full matrix elements in PBEsol, on HSE06's bands gives ZnAl2GeN4 [I-42m] a μe from full e–ph matrix elements of 920 cm²/Vs and a μp (full-matrix-element calculation) of 52 cm²/Vs. full matrix elements in PBEsol, on HSE06's bands gives NdCdAsO [P4/nmm] a μe from full e–ph matrix elements of 250 cm²/Vs.